Simulation summary

With PBEsol+DMFT at 600 K with a fixed double counting, paramagnetic, we obtain for Fe5Co6Si [Immm] a paramagnet's gap by DMFT of 0.0 eV, a largest instantaneous local moment along one axis by DMFT of 2.72 μB and a paramagnet's largest lasting local moment along one axis by DMFT of 2.49 μB.
Calculations on BaAu₃Cu₂ [#191] with PBEsol (remark: without LO-TO splitting) yield a highest zone-center phonon of 220 cm-1.
With r²SCAN+rVV10, we obtain for SrGaAlSe4 [P4/nbm] an electron density of states mass of 0.35 m_e, an effective density of conduction states at 300 K of 5.3e+18 per cm³, a distance to the next conduction band of 1.78 eV, a hole mass of 0.83 m_e, a hole density of states mass of 2.7 m_e and an effective density of valence states at 300 K of 1.1e+20 per cm³.
With r²SCAN+U+rVV10, we obtain for CsBiCuBr₆ [#1] an other spins edge below the valence band top of 0.03 eV and an other spins edge above the conduction band bottom of 2.67 eV.
Calculations on HfCl₂Br₂ [#13] with HSE06+D3(BJ) yield a volume of 28.9 Å³/atom.
With HSE06, we obtain for YBi₃S₆ [#11] an electronic permittivity of 9.22, a refractive index of 3.04, a birefringence of 0.171, a reflectance below the gap of 0.255 and an electronic polarisability of 43.8 Å³ per formula unit.
Calculations on InGaBi₂ [#12] (under biaxial strain of +0.8% in the (001) plane) with r²SCAN yield a longest distance from In to its first shell of neighbours of 3.876 Å and a strain normal to the (001) plane of -0.695 %.
With r²SCAN, we obtain for Y₃N [#182] a volume of 23.8 Å³/atom.
Calculations on Ni₂PdGa₂ [#127] with r²SCAN yield a states at the Fermi level of 0.47 per eV per atom.
Calculations on Zr₂PdZn₂ [#127] with r²SCAN yield a width of hyperbolic range of 0.00 eV and a mean interband ε2 from 800 to 2500 nm of 35.
With HSE06, we obtain for N on O's site in Bi6TeO12 [R-3] (site 18f at 0.04 0.17 0.88) a transition level above valence band (+1/0) of 0.60 eV, a transition level below conduction band (+1/0) of 2.93 eV, a transition level above valence band (0/-1) of 1.17 eV and a transition level below conduction band (0/-1) of 2.35 eV.
With r²SCAN, we obtain for Na₄Pu₃MoN₈ [#8] a field gradient Vzz (Mo) of 13.8 ×10²¹ V/m², a field gradient's asymmetry (Mo) of 0.07, a quadrupole coupling size (Mo) of 7.35 MHz and a highest NQR line (Mo) of 2.20 MHz.
With r²SCAN+rVV10, we obtain for Cs₂Li₃Br₅ [#12] an energy above hull of 7 meV/atom, a cohesive energy of 3.24 eV/atom and a density of 3.75 g/cm³.
With EAM (force field), we obtain for Ag₁₀PtAu [#69] (under biaxial strain of +3% in the (100) plane) a lowest optical phonon at the zone centre (negative if imaginary) of 40.55 cm⁻¹.
Calculations on In2W3N6 [P63/mcm] with r²SCAN yield a volume of 11.4 Å³/atom.
Calculations on PdNi2AgSn2 [Cmmm] (+0.8% biaxial strain in the (100) plane) with HSE06 yield a lowest optical phonon at the zone centre (negative if imaginary) of 19.65 cm⁻¹.
Calculations on W₃Se₄ [#176] with PET-OMat-S (machine-learned potential) yield a lowest optical phonon at the zone centre (negative if imaginary) of 53.49 cm⁻¹.
With PET-MAD-S 1.6 (machine-learned potential), we obtain for VNb₃C₂P₂ [#156] (remark: without LO-TO splitting) a highest zone-center phonon of 570 cm-1.
With r²SCAN+rVV10, we obtain for Ba6AuP2 [C2/m] a density of 4.15 g/cm³.
With r²SCAN, we obtain for half-Heusler TiPtSn [#216] a mean longitudinal polar phonon of 29 meV.
Calculations on Na₂InAsI₆ [#146] with PBEsol yield a volume of 37.7 Å³/atom.
Calculations on BaPd₆Au₆ [#71] with r²SCAN yield a states at Fermi level with spin-orbit coupling of 0.49 per eV per atom.
With r²SCAN+rVV10, we obtain for Fr4BeBi2 [R-3m] an electrons per atom (filled shells, Bi 6s) of 1.7, a band centre from the valence band top (filled shells, Bi 6s) of -9.64 eV, an electrons per atom (filled shells, Bi 6p) of 4.3 and a band centre from the valence band top (filled shells, Bi 6p) of -0.82 eV.
Calculations on Ti5SnSb2 [I4/mcm] with r²SCAN+DMFT at 600 K with a fixed double counting, paramagnetic yield a paramagnet's gap by DMFT of 0.0 eV, a mass enhancement by DMFT of 1.25, an electronic heat capacity coefficient γ by DMFT, per formula unit of 23.7 mJ/(mol K²), a largest instantaneous local moment along one axis by DMFT of 1.65 μB and a paramagnet's largest lasting local moment along one axis by DMFT of 0.23 μB.